First-principles data

Rb3MnH5 in I4/mcm, No. 140 / r2SCAN / elastic constant (C11): 24.2 GPa / elastic constant (C12): 7.3 GPa / elastic constant (C13): 10.0 GPa / elastic constant (C33): 29.6 GPa / elastic constant (C44): 12.0 GPa / elastic constant (C66): 10.1 GPa
Mg6InSn2 in Immm / r2SCAN / reflectance (450 nm): 83 % / reflectance (550 nm): 81 % / reflectance (633 nm): 75 % / reflectance (650 nm): 75 %
ordered In0.25Ga0.75P0.5As0.5 in R3m, No. 160, +3.38% shear strain between [0001] and [1-100] / MACE-MPA-0 (machine-learned potential) / lowest optical phonon at the zone centre (negative if imaginary): 43.15 cm⁻¹
Rb2MgPu2S6 in C2/m, No. 12 / r2SCAN+rVV10 / nearest neighbours (Mg–S): 2.65 Å / nearest neighbours (Pu–S): 2.69 Å / nearest neighbours (Rb–S): 3.31 Å
V3Tc3MnRu in R-3m, No. 166 / r2SCAN / largest atomic moment: 3.23 μB / magnetisation: 0.34 T / size of the spin polarisation at Fermi level: 44 % / lead of parallel spins over the best other order: 149 meV per magnetic atom
Ba3InB9O18 in P63/m, No. 176 / HSE06 / computed band gap: 6.8 eV
Ru(0001) coating on rock salt-structured ZrC(001) / r2SCAN+rVV10 / work of separation: 3.42 J/m² / work of adhesion (at most twice the metal's surface energy): 3.42 J/m² / contact angle: 86.9 degrees / spacing: 1.56 Å
Ni2Zn3 in P4/mmm, No. 123 / r2SCAN / mean Bader charge (Ni): -0.24 e / mean Bader charge (Zn): 0.16 e
LaCuNiGe2 in I-4m2, No. 119 / WC / computed band gap: 0.0 eV
Sm3GaC in Pm-3m, No. 221, CB electrons / r2SCAN + SOC (remark: The undoped crystal's own electrons and holes change the coefficient by 10 μV/K or more up to 10²¹ per cm³ at 300 K, up to 10²¹ at 600 K and up to 10²¹ at 900 K, and the second set's often at heavier doping and lower temperature too. Those values, of which some even have their sign reversed, hang on the overlap, and on giving electrons and holes the same relaxation time. r2SCAN can close a real gap) / Seebeck coefficient at 300 K (doping 1e+18 per cm³): 22 μV/K / Seebeck coefficient at 300 K (doping 1e+19 per cm³): 21 μV/K / Seebeck coefficient at 300 K (doping 1e+20 per cm³): 11 μV/K / Seebeck coefficient at 300 K (doping 1e+21 per cm³): -46 μV/K
Sr3BiO3Cl3 in Pnma, No. 62 / r2SCAN / elastic constant (C44): 12.0 GPa / elastic constant (C55): 12.6 GPa / elastic constant (C66): 14.3 GPa
BiMgO2F in P4mm, No. 99 / r2SCAN+rVV10 / energy above hull: 9 meV/atom / cohesive energy: 4.62 eV/atom / density: 6.81 g/cm³ / formation energy with spin-orbit coupling: -2.346 eV/atom
AgSnGeO5 in C2/c, No. 15 / r2SCAN / computed least direct gap: 0.93 eV / computed band gap with spin-orbit coupling: 0.85 eV
CaTa2O(P4O13)(P2O7) in C2/m, No. 12, O_{i} defect / r2SCAN with HSE06 band edges / transition level above valence band (+1/0): 1.78 eV / transition level below conduction band (+1/0): 3.04 eV / transition level above valence band (0/-2): 2.87 eV / transition level below conduction band (0/-2): 1.95 eV
K2TcCl6 in Fm-3m / r2SCAN+rVV10 / energy above hull: 0.0 meV/atom / cohesive energy: 3.53 eV/atom / density: 2.82 g/cm³
GeSSe in P63mc / LDA / volume: 20 Å³/atom